Q: What does CAM-B3LYP give for rhombohedral As₆Ga₅In₃P₂ (No. 160)?
A: The conventional cell volume (hexagonal axes, 48 atoms) is 1162 Å³.